Crystal  Space group  Theory  Cell volume [Å³]  Number of atoms in the cell
jadeite (NaAlSi2O6)  C2/c, #15  r²SCAN  402.4  40